Computed values

Al2Si4O10(O2) (space group P-1), CB electrons by HSE06+SOC (remark: The electrons are so heavy that they may hop rather than move in bands, which the calculation assumes) -> S at carrier concentration 1e+18 cm⁻³ and T = 900 K -742 uV/K, S at carrier concentration 1e+19 cm⁻³ and T = 900 K -543 uV/K, S at carrier concentration 1e+20 cm⁻³ and T = 900 K -344 uV/K, S at carrier concentration 1e+21 cm⁻³ and T = 900 K -140 uV/K
HfTa3B4 (space group Pmm2) by r²SCAN -> shear modulus μ 212 GPa, elastic modulus (E) 504 GPa
CaBiO2F (space group P2_1/m) by r²SCAN -> maximum polar-mode LO frequency ωLO 661 cm^-1
C8H20Cl2CoN4O4 (space group P-1) by r2SCAN+rVV10 -> main component Vzz of the EFG tensor at Co 11.4 ×10²¹ V/m², EFG asymmetry parameter η at the Co site 0.08, Co quadrupolar coupling constant CQ (absolute value) 116 MHz, highest ν_NQR(Co) 24.8 MHz, main component Vzz of the EFG tensor at Cl 4.92 ×10²¹ V/m², EFG asymmetry parameter η at the Cl site 0.36
K2Ti8O17 (space group C2/m) by r²SCAN -> main component Vzz of the EFG tensor at K 2.38 ×10²¹ V/m², EFG asymmetry parameter η at the K site 0.22, K quadrupolar coupling constant CQ (absolute value) 3.47 MHz, highest ν_NQR(K) 1.75 MHz
Hf2TiNi2Rh2As4 (space group Pm), for T = 300 K by r²SCAN -> third-order anharmonic force in classically sampled thermal configurations as a percent of the harmonic force 18, percentage of the inverse lifetime of heat-carrying phonons due to four-phonon collisions 4, percentage contribution of tunneling to thermal conductivity 3
MgMn2Sb4O12 (space group P1) by r2SCAN+U shifted to the HSE06 gap -> direct absorption onset at α = 1 μm⁻¹ 3.29 eV, theoretical absorption onset relative to the band gap 0.58 eV, direct absorption onset at α = 10 μm⁻¹ 3.68 eV, coefficient of direct absorption for 589 nm light 0.00 per μm, ideal solar conversion efficiency of a 0.5 micron thick PV cell without phonon-assisted absorption 2.6 %
Eu3InO (space group Pm-3m), dilute N incorporated on the O sublattice (N_O) by r2SCAN+rVV10 -> heat of solution ΔH_sol at the solubility limit 0.02 eV, change in volume on solute incorporation 2.9 Å³ per solute atom, magnetic moment of the solute atom -0.2 μB